First-principles data

## In(110) (I4/mmm) deposited on CaO(100) (Fm-3m)
r²SCAN+rVV10 results
shortest interfacial contact distance: 2.64 Å
interfacial dipole: 2.18 eV

## TiSi2(001) (Fddd) deposited on SrSnO3(010) (Pnma)
r²SCAN+rVV10 results
shortest interfacial contact distance: 1.71 Å
interfacial dipole: 0.149 eV

## Ni3Si(110) (Pm-3m) deposited on HfO2(110) (Fm-3m)
r²SCAN+rVV10 results
shortest interfacial contact distance: 1.91 Å
interfacial dipole: 0.96 eV

## Mo(110) (Im-3m) deposited on Cu3NbS4(110) (P-43m)
r²SCAN+rVV10 results
shortest interfacial contact distance: 2.36 Å
interfacial dipole: -0.90 eV

## Cmcm HfSi2(001) on R3m InGaZnO4(11-20)
r²SCAN+rVV10 results
shortest interfacial contact distance: 1.75 Å
interfacial dipole: 0.08 eV

## Mg(0001) (P6_3/mmc) deposited on MoS2(0001) (P6_3/mmc)
r²SCAN+rVV10 results
shortest interfacial contact distance: 2.63 Å
interfacial dipole: -0.89 eV

## WC(10-10) (P-6m2) deposited on MgO(100) (Fm-3m)
r²SCAN+rVV10 results
shortest interfacial contact distance: 2.27 Å
interfacial dipole: 1.49 eV

## LiPd(10-10) (P-6m2) deposited on LaYO3(100) (Pnma)
r²SCAN+rVV10 results
shortest interfacial contact distance: 1.95 Å
interfacial dipole: 1.48 eV